| compound | symmetry | theory | remark | result |
|---|---|---|---|---|
| ZrPt | Cmcm | CHGNet 0.3.0 (machine-learned potential) | doubtful: it relaxed to a cell whose proportions differ from the given one's by over 8% | cell volume V 156.8 Å³; number of atoms in the cell 8 |
| bcc tungsten | - | DFT-PBE | - | unit-cell volume 32.02 Å³; number of atoms in the cell 2 |
| KC2O2N7 | P21/c, no. 14 | DFT (r2SCAN) | - | unit cell volume (48 atoms) 675.8 Å³; volume per atom 14.08 Å³ |
| Hf4Cd3PbN2 | P-3m1, no. 164 | DFT (LDA) | - | unit cell volume (Z = 2) 340.4 Å³ |
| Sn3Si2GeN8 | Cm, no. 8 | DFT (r2SCAN) | - | cell volume 307.5 Å³; number of formula units Z 2 |
| Ag2CdSiS2Se2 | Fmm2, no. 42 | PET-OMAD-S (machine-learned potential) | - | unit cell volume (Z = 4) 742.1 Å³ |
| BaIrAs2 | Cmcm, no. 63 | DFT-PBEsol | - | unit cell volume 354.4 Å³; number of atoms in the cell 16 |
| Pb (lead) | Fm-3m, no. 225 | EAM (force field) | - | volume of the unit cell 121.2 Å³; number of atoms in the cell 4 |
| Ba3Al2In2 | Immm | PET-MAD-S 1.6 (machine-learned potential) | - | unit cell volume (14 atoms) 513.7 Å³ |
| olivine lithium magnesium phosphate | - | DFT (r2SCAN) | - | unit cell volume 278.9 Å³; number of atoms in the cell 28 |
| Mn2Fe3Pt2Co | Pmm2, no. 25 | DFT (r2SCAN) | doubtful: it relaxed to a cell whose proportions differ from the given one's by over 8% | volume of the unit cell 107.6 Å³; number of formula units Z 1; volume per atom 13.45 Å³ |
| NiPdO3 | C2/m, no. 12 | r2SCAN+U | - | volume of the unit cell (20 atoms) 224.8 Å³ |
| InGaN2 | P-6m2 | GFN1-xTB (tight binding) | - | volume of the conventional unit cell (4 atoms) 58.50 Å³ |
| KSc5Se8 | C2/m, no. 12 | r2SCAN+rVV10 | - | unit cell volume 705.0 Å³; number of atoms in the cell 28 |
| VAs (vanadium arsenide) | P63/mmc, no. 194 | DFT (LDA) | - | cell volume V (Z = 2) 57.22 Å³; volume per atom 14.30 Å³ |
| stannite-type Cu2FeGeS4 | - | DFT (r2SCAN) | - | unit-cell volume (Z = 2) 294.6 Å³ |
| Pt2Pd2Hg | Immm, no. 71 | PET-OMat-S (machine-learned potential) | - | unit-cell volume (10 atoms) 164.7 Å³; volume per atom 16.47 Å³ |
| MoRh2 | P63/mmc, no. 194 | DFT (LDA) | - | unit cell volume (Z = 2) 84.46 Å³ |
| La2Pt3ZnGa4 | P-4m2 | DFT (r2SCAN) | - | volume of the conventional unit cell (Z = 1) 195.9 Å³ |
| Hf2CN4 | P-3m1 | TPSS | - | unit cell volume 86.43 Å³; number of atoms in the cell 7; volume per atom 12.35 Å³ |
| Rb2Tl2PdSn2Te9 | Fmmm, no. 69 | r2SCAN+rVV10 | - | cell volume (Z = 4) 2172 Å³; volume per atom 33.93 Å³ |
| Pt3Zn4 | R-3m | hybrid DFT (HSE06) | - | conventional cell volume (hexagonal axes) 327.1 Å³; number of formula units Z 3; volume per atom 15.58 Å³ |
| Au3AlGa2O6 | C2/m, no. 12 | MACE-MPA-0 (machine-learned potential) | - | volume of the unit cell 294.0 Å³; number of formula units Z 2 |
| HfWO5 | Pc | PET-MAD-S 1.6 (machine-learned potential) | - | unit cell volume (14 atoms) 191.4 Å³; volume per atom 13.67 Å³ |